Calculated properties

When Sc₅Al₂Sn [I4/mcm, No. 140] is calculated with r2SCAN, the interband imaginary permittivity ε″ at 3 eV is 9.4 and the interband imaginary permittivity ε″ at 5 eV is 7.4.

When Y₂MgBi [P4/mmm, No. 123] is calculated with r2SCAN+rVV10, the volume per atom is 27.4 Å³ per atom.

We ran HSE06 on a Mo substitutional on Sn (Mo_Sn) in rutile SnO₂ (remark: further charges may be stable) and found that its zero-phonon line energy E_ZPL for capture of an electron by the defect with charge +2 is 1.70 eV, its Franck-Condon shift dFC for capture of an electron by a center of charge +2 is 0.83 eV, its mean phonon energy of the q → q − 1 electron-capture transition with q = +2 is 80 meV, its lower bound on the electron–phonon coupling strength (Huang–Rhys S) for electron capture at defect charge +2 is 10.3, its classical activation energy for non-radiative electron capture by a centre of charge +2 is 0.23 eV and its free-to-bound emission peak (radiative electron capture, initial q = +2) is 0.87 eV.

We ran r2SCAN+rVV10 on amorphous Al₀.₆₁Si₀.₂₅B₀.₁₄O₁.₆₃ (remark: a learned potential made the glass; this method failed its lab check; its conductivities tend to be low) and found that its κAF(600 K) is 1.31 W m-1 K-1.